Co2Ni4Cu3Pt (C2)
functional: DFT-r2SCAN
cell volume V (Z = 2): 228.6 Å³

IClF₆ (Cm)
functional: DFT (LDA)
conventional cell volume: 229.7 Å³
number of atoms in the cell: 16

SrCdFe2O6 (R32)
functional: DFT-r2SCAN
volume of the unit cell (hexagonal axes): 326.1 Å³
number of formula units Z: 3

TlLiI2 (P4/mmm)
functional: MACE-MPA-0 (machine-learned potential)
volume of the conventional unit cell (4 atoms): 137.4 Å³

Nb₃Mo₃AgAl intermetallic (Pmm2)
functional: DFT-r2SCAN
unit cell volume (Z = 1): 132.1 Å³
volume per atom: 16.51 Å³

Na₃H₃Se₂S (P2₁/m)
functional: r²SCAN+rVV10
unit cell volume: 325.3 Å³
number of atoms in the cell: 18
volume per atom: 18.07 Å³

Ag3In3Bi2 (Pm)
functional: DFT-PBEsol
unit-cell volume: 190.3 Å³
number of atoms in the cell: 8
volume per atom: 23.79 Å³

CuAl₇ intermetallic (Fmmm)
functional: DFT-PBEsol
cell volume V (32 atoms): 494.9 Å³

In₃Al₂As₅ (indium aluminum arsenide) (I-4m2)
functional: DFT-PBEsol
unit cell volume (20 atoms): 519.4 Å³

ilmenite-type ZnGeO₃
functional: DFT-PBEsol
unit cell volume (hexagonal axes): 298.1 Å³
number of atoms in the cell: 30

YGa₂ intermetallic (P6/mmm)
functional: PET-MAD-S 1.6 (machine-learned potential)
unit cell volume: 62.06 Å³
number of atoms in the cell: 3

In (R-3m)
functional: DFT-r2SCAN
cell volume (hexagonal axes): 80.78 Å³
number of atoms in the cell: 3